DFT-PBEsol gives Be4Se3O in No. 38 a lowest ω_opt(Γ) (< 0 if imaginary) of -340.0 1/cm.